Crystal & Space group & Case & Method & Remark & Result \\
\hline
SnGeS4 & I-4 & - & DFT-PBEsol & - & average electronic part of the relative permittivity 6.054; polarization-averaged long-wavelength refractive index 2.460; extraordinary minus ordinary refractive index 0.076 \\
trigonal InBaSb & P3m1, trigonal & - & DFT-PBEsol & doubtful & average electronic part of the relative permittivity 24.51; polarization-averaged long-wavelength refractive index 4.951 \\
monoclinic YSAt & P2$_{1}$/m, monoclinic & - & HLE16 & - & average electronic part of the relative permittivity 3.965; polarization-averaged long-wavelength refractive index 1.991 \\
orthorhombic PdKRbCl$_{4}$ & Pmmm, orthorhombic & - & DFT-PBEsol & - & average electronic part of the relative permittivity 2.777; polarization-averaged long-wavelength refractive index 1.667 \\
Ga2SeTe2 & Imm2 & +1% biaxial strain in the (001) plane & DFT-PBEsol & doubtful & average electronic part of the relative permittivity 10.36; polarization-averaged long-wavelength refractive index 3.219 \\
monoclinic In$_{2}$CdSe$_{2}$Te$_{2}$ & C2, monoclinic & - & DFT-r2SCAN & doubtful & average electronic part of the relative permittivity 7.453; polarization-averaged long-wavelength refractive index 2.730 \\
elpasolite YNaCs$_{2}$Br$_{6}$ & Fm$\bar{3}$m, cubic & +1.6% biaxial strain in the (001) plane & DFT-PBEsol & - & average electronic part of the relative permittivity 3.127; polarization-averaged long-wavelength refractive index 1.768; extraordinary minus ordinary refractive index 0.001 \\
monoclinic RhNaRb$_{2}$I$_{4}$Br$_{2}$ & C2/m, monoclinic & - & DFT-PBEsol & - & average electronic part of the relative permittivity 4.054; polarization-averaged long-wavelength refractive index 2.014 \\
orthorhombic CuBSSe & I2$_{1}$2$_{1}$2$_{1}$, orthorhombic & - & SG4 & - & average electronic part of the relative permittivity 9.357; polarization-averaged long-wavelength refractive index 3.059 \\
orthorhombic CdCs$_{2}$SeS & Ima2, orthorhombic & - & DFT-PBEsol & - & average electronic part of the relative permittivity 4.367; polarization-averaged long-wavelength refractive index 2.090 \\
triclinic In$_{2}$P$_{2}$S$_{2}$Te$_{5}$Se & P1, triclinic & +1% uniaxial strain along [010] & DFT-r2SCAN & doubtful & average electronic part of the relative permittivity 8.142; polarization-averaged long-wavelength refractive index 2.853 \\
RbKTl2S2 & Pm & - & DFT-PBEsol & - & average electronic part of the relative permittivity 5.752; polarization-averaged long-wavelength refractive index 2.398 \\
monoclinic MgSnO$_{3}$ (magnesium metastannate) & C2/m, monoclinic & - & r2SCAN+D3(BJ) & - & average electronic part of the relative permittivity 3.513; polarization-averaged long-wavelength refractive index 1.874 \\
monoclinic SnSc$_{2}$Se$_{4}$ & C2/m, monoclinic & - & DFT-r2SCAN & doubtful & average electronic part of the relative permittivity 9.976; polarization-averaged long-wavelength refractive index 3.159 \\
MgBeCd4Se2Te4 & C2 & - & DFT-PBEsol & doubtful & average electronic part of the relative permittivity 7.898; polarization-averaged long-wavelength refractive index 2.810 \\
HgZn4Te5 & I-4 & - & DFT-r2SCAN & doubtful & average electronic part of the relative permittivity 8.685; polarization-averaged long-wavelength refractive index 2.947 \\
orthorhombic ordered Ba$_{0.75}$Ca$_{0.25}$S & Cmmm, orthorhombic & - & DFT-r2SCAN & - & average electronic part of the relative permittivity 4.474; polarization-averaged long-wavelength refractive index 2.115 \\
orthorhombic AuRbS & Cmcm, orthorhombic & - & DFT-r2SCAN & - & average electronic part of the relative permittivity 4.153; polarization-averaged long-wavelength refractive index 2.038 \\